DFT results

| Formula | Symmetry | Case | Theory | Remark | Result |
|---|---|---|---|---|---|
| Mg6Cu16Si7 | Fm-3m | - | r2SCAN | - | bare plasma frequency ω_pl 4.49 eV; rms Fermi velocity ⟨v_F²⟩^(1/2) 7.41 ×10⁵ m/s; λ × ρ_0 19.5 ×10⁻¹⁶ Ω m² |
| BaSn₅S₆ | Pmn2₁, no. 31 | temperature: 600, bands: hse06, carriers: holes, doping: 19 | strained cells' stresses (r2SCAN+rVV10) | - | longitudinal modulus used as AMSET input 59 GPa |
| GdSb₂O₄I | P4/mmm, no. 123 | - | r2SCAN | - | I-site V_zz 16.8 ×10²¹ V/m²; quadrupole asymmetry parameter for iodine 0.00; I quadrupolar coupling constant C_Q (absolute value) 280 MHz; highest-frequency I NQR line 83.9 MHz |
| Zr4Ru | I4/m | (310) surface | r2SCAN | - | surface energy 1.75 J/m² |
| Co₃Si | Pmmn, no. 59 | - | r2SCAN + SOC | - | dimensionless magnetic hardness (κ) 1.13; upper limit of the energy product 249 kJ/m³; total spin magnetisation (μ₀M_spin) 1.12 T |
| Sr2Ni2As2N | C2/m | - | r2SCAN | - | Ni quadrupolar coupling constant C_Q (absolute value) 8.39 MHz; highest-frequency Ni NQR line 4.54 MHz; As-site V_zz 4.53 ×10²¹ V/m²; quadrupole asymmetry parameter for arsenic 0.55; As quadrupolar coupling constant C_Q (absolute value) 34.0 MHz; highest-frequency As NQR line 17.9 MHz |
| amorphous indium hafnium tin oxide (Hf/(In+Hf+Sn) = 0.21, Sn/(In+Hf+Sn) = 0.05) | - | - | r2SCAN+rVV10 | a learned potential made the glass; this method failed its lab check; its conductivities tend to be low | κ_AF(100 K) 0.432 W/mK; κ_AF(150 K) 0.575 W/mK; κ_AF(200 K) 0.677 W/mK; κ_AF(250 K) 0.748 W/mK; κ_AF(400 K) 0.857 W/mK; κ_AF(500 K) 0.889 W/mK |
| Th₃Sn₂N₂ | C2/m, no. 12 | - | the RPA on the volume (on r2SCAN's orbitals) | - | V_0 (RPA) 24.52 Å³/atom |
| copper tungsten selenide (Cu₂WSe₄) | P4̄2m, no. 111 | - | r2SCAN+rVV10 | - | energy separation between the two highest valence bands 0.00 eV |
| Ba₈Sr₇Y₉Al₈O₃₉N | Pm, no. 6 | - | PBE0 | - | mean atomic volume 14.1 Å³/atom |
| Sc2CuInO5 | P3m1 | - | SevenNet-l3i5 (machine-learned potential) | doubtful: it includes the strain energy of another functional's geometry | enthalpy of formation -2.20 eV atom⁻¹ |
| UScPo₃ | Cmcm, no. 63 | - | r2SCAN+rVV10 | - | distance between the nearest scandium and polonium atoms 2.91 Å; distance between the nearest uranium and polonium atoms 3.24 Å |
| CaAu | Cmcm, no. 63 | - | r2SCAN | - | per-axis rms displacement of Ca atoms from equilibrium at 298 K 0.111 Å; per-axis rms displacement of Au atoms from equilibrium at 298 K 0.113 Å |
| junction between CdS and In₀.₄₃₇₅Al₀.₃₇₅Ga₀.₁₈₇₅As on a (110) MgS₀.₅Se₀.₅ substrate | - | - | HSE06 + SOC | - | hole barrier from CdS into In₀.₄₃₇₅Al₀.₃₇₅Ga₀.₁₈₇₅As -1.271 eV; calculated band gap E_g of CdS 2.096 eV; calculated band gap E_g of In₀.₄₃₇₅Al₀.₃₇₅Ga₀.₁₈₇₅As 1.310 eV |
| stibioclaudetite (SbAsO3) | P21/c | Cl on O's site, site 4e at 0.02 0.59 0.67, in the growth that favours it most | r2SCAN+rVV10 with HSE06 band edges | further charges may be stable | defect formation energy at mid-gap 1.37 eV |
| PdAu2F8 | C2/m | - | r2SCAN+rVV10 | - | hole mass 2° off [101̄] 0.65 mₑ; hole effective mass along the b axis 9.1 mₑ; hole effective mass m_h* at 24° from the (001) normal 9.4 mₑ |
| RuSi₄P₄ | P1, no. 1 | O-for-P substitution, site 1a at 0.77 0.64 0.56, in the growth that favours it most | r2SCAN with HSE06 band edges | further charges may be stable | defect formation energy at mid-gap 2.65 eV |
| Ba₃GeO | Pnma, no. 62 | - | r2SCAN+rVV10 shifted to the HSE06 gap | - | calculated offset of the absorption onset above the band gap 0.06 eV; photon energy hν at the 10 per micron onset of direct absorption 1.18 eV; direct-transition absorption coefficient α(589 nm) 49 per μm; photovoltaic efficiency limit of a 0.5 μm film from direct optical transitions 17.9 % |
| orthorhombic Sb₂S₃(100) on orthorhombic Ca₃SiO(100) | - | - | r2SCAN+rVV10 | - | interfacial work of separation 1.25 J/m²; shortest distance across the interface 2.48 Å |
| SnIn4Te7 | P-3m1 | - | revTPSS | - | DOS near E_F (about ±0.4 eV) 0.345 states/eV per atom |
| TaMnRuGa | F-43m | - | r2SCAN | - | largest sphere-integrated spin magnetic moment 3.29 Bohr magnetons |
| KUSi₂O₇ | P4/mbm, no. 127 | - | r2SCAN+U | - | B/G ratio 2.30; v_l 6.46 km/s; transverse sound velocity 3.39 km/s; mean sound speed 3.79 km/s; T_Debye 449 K; κ_ph,min 1.2 W/mK |
| NH₄CrCl₃ | Pnma, no. 62 | - | r2SCAN+rVV10 | - | enthalpy of formation -0.96 eV atom⁻¹ |
| BaZn2Ga2 | P4/nmm | - | r2SCAN | - | number of electrons in occupied 5p states per Ba atom 6.0; barium 5p band centre (filled states only, Fermi level at zero) -13.28 eV; number of electrons in occupied 3d states per Zn atom 10; zinc 3d band centre (filled states only, Fermi level at zero) -7.27 eV; number of electrons in occupied 4s states per Ga atom 1.6; gallium 4s band centre (filled states only, Fermi level at zero) -5.91 eV |
| Ba₂Au₄In₃Sb | P4̄m2, no. 115 | - | r2SCAN | - | bare plasma frequency ω_pl 3.62 eV; rms Fermi velocity ⟨v_F²⟩^(1/2) 4.57 ×10⁵ m/s; λ × ρ_0 19.5 ×10⁻¹⁶ Ω m²; minimum unscreened plasma frequency 2.11 eV; maximum Drude plasma frequency 4.17 eV; ρλ product along the best axis 14.8 ×10⁻¹⁶ Ω m² |
| TmMn2Ge2 | I4/mmm | - | r2SCAN | - | number of electrons in occupied 4p states per Ge atom 3.3; germanium 4p band centre (filled states only, Fermi level at zero) -3.50 eV |
| Cu9Si12CO32F6 | P-1 | - | r2SCAN+U+rVV10 | - | modulus of elasticity in shear 23 GPa; Young modulus 58 GPa |
| Li4Ca2MgSi2N6 | C2/m | - | HSE06 | - | calculated energy band gap 4.59 eV |
| Ag₂Ga₂GeO₆ | C2/m, no. 12 | - | r2SCAN | - | upper limit of the phonon spectrum 705 cm-1; zone-center wavenumber ν_LO of the highest longitudinal mode 705 cm-1; mean vibrational frequency 356 cm-1; Debye temperature from the mean phonon frequency 682 K; largest gap in the vibrational density of states (VDOS) 0 cm-1; zero-point energy (ZPE) 66.1 meV per atom |
| Cs₈OCl₃F₃ | R3̄m, no. 166 | - | r2SCAN+rVV10 | - | mean atomic volume 34.4 Å³/atom |
| MoFeRhPt | I4̄m2, no. 119 | - | r2SCAN + SOC | - | total spin magnetisation (μ₀M_spin) 0.51 T |
| V₄GeC₂S | P6̄m2, no. 187 | - | r2SCAN | - | second-order elastic constant C11 326 GPa; second-order elastic constant C12 111 GPa; second-order elastic constant C13 155 GPa; second-order elastic constant C33 298 GPa; second-order elastic constant C44 153 GPa |